AlInZnS4 in I-4
functional: r2SCAN meta-GGA
volume: 22.4 Å³ per atom

Cu2Tl3Br6 in I4/mmm
functional: r2SCAN meta-GGA
largest atomic moment: 0.09 μB
magnetisation: 0.01 T
size of the spin polarisation at Fermi level: 9 %

rhombohedral erbium oxyfluoride
functional: r2SCAN meta-GGA
electronic permittivity: 3.23
ionic permittivity: 8.97
refractive index: 1.80
birefringence: 0.056
reflectance below the gap: 0.081
electronic polarisability: 3.83 Å³ per formula unit

GaPtNb in P-6m2
functional: r2SCAN meta-GGA
nearest neighbours (Pt–Ga): 2.53 Å
nearest neighbours (Nb–Nb): 2.84 Å